| Compound | Space group | Functional | Result |
|---|---|---|---|
| rubidium vanadium telluride (RbVTe2) | R-3m | GGA-PBE | volume of the unit cell (hexagonal axes, 12 atoms) 376.9 Å³ |
| silver copper titanium selenide (Ag2Cu2TiSe4) | I-42m | PBE0 | unit cell volume 412.4 Å³; number of formula units Z 2 |
| Pt2GeAsS2 | P21 | r²SCAN | unit cell volume (12 atoms) 210.2 Å³ |
| Tl6PoO12 | R-3 | r²SCAN | unit cell volume (hexagonal axes, Z = 3) 798.0 Å³; volume per atom 14.00 Å³ |
| Ga3PAsSb | Cm | HSE | volume of the unit cell (Z = 4) 575.6 Å³ |
| Al3PSb2 | P3m1 | PET-OMat-S (machine-learned potential) | volume of the unit cell (Z = 2) 322.8 Å³ |
| intermetallic Rh2Al2Sn | P-3m1 | GGA-PBEsol | conventional cell volume (5 atoms) 82.99 Å³; volume per atom 16.60 Å³ |
| silver sodium nitride (AgNa2N) | P4/mmm | PBE+D3(BJ) | cell volume V (4 atoms) 92.44 Å³; volume per atom 23.11 Å³ |